Simulation summary

| Compound | Space group | Functional | Result |
|---|---|---|---|
| TlGeSe3 | P21/c, monoclinic | DFT-r2SCAN | conventional cell volume (Z = 4) 616.6 Å³; volume per atom 30.83 Å³ |
| Ti16Os16Ir16Ga15Ge | I-42m | DFT-r2SCAN | conventional cell volume 1812 Å³; number of formula units Z 2 |
| Ba3Al2 | P-3m1, trigonal | TM | conventional cell volume 199.0 Å³; number of atoms in the cell 5 |
| V5RhCd2 | P-4m2 | DFT-PBEsol | conventional cell volume 115.8 Å³; number of atoms in the cell 8; volume per atom 14.48 Å³ |